1. alpha-Ti (space group P63/mmc), at 1.5 GPa: GGA-PBEsol electrical resistivity at 300 K 50.4 μΩ cm [experiment: Ti (hcp, P63/mmc) at ambient pressure: resistivity = 43.1 μΩ cm]
2. Mg₃Au₂Bi (space group No. 123): r²SCAN crystallographic density D_x 9.09 g/cm³, formation energy ΔE_cp relative to the most competing phases 62 meV per atom, atomisation energy per atom 2.81 eV/atom, DOS(E_F) 0.30 per eV per atom
3. ordered FeS₀.₅Se₀.₅ (space group No. 99), atomically thin sheet, 2 layers: rev-vdW-DF2 (remark: doubtful) cleavage energy 0.41 J/m^2
4. LiScAl₆ (space group No. 225): GGA-PBE ΔH_f -0.28 eV/atom
5. ordered Cs₀.₇₅K₀.₂₅F (space group No. 221): GGA-PBE θ_D from elastic constants 180.3 K
6. Re₃Os (space group No. 223): GGA-PBEsol average DOS within approximately ±0.2 eV of the Fermi level 0.796 states/eV per atom
7. ordered Sc₀.₅In₀.₅N (space group No. 166): GGA-PBEsol single-crystal elastic constant C13 102.0 GPa, single-crystal elastic constant C33 359.8 GPa, single-crystal elastic constant C44 85.15 GPa, Poisson's ratio (Hill) 0.264, polycrystalline P-wave velocity 7.213 km/s, polycrystalline shear wave velocity 4.085 km/s
8. SrLaFeN₂ (space group No. 129): r²SCAN ΔH_f -0.94 eV/atom